First-principles data

Q: What does DFT (r2SCAN) give for AlBN2 (P-4m2) ((110) plane strained biaxially by -0.75%)?
A: The strain perpendicular to the (110) plane is 0.657 %.